At the r2SCAN+rVV10 level, C9H11AlO2S in P-1, No. 2 shows an energy offset between the first and second valence bands of 0.01 eV.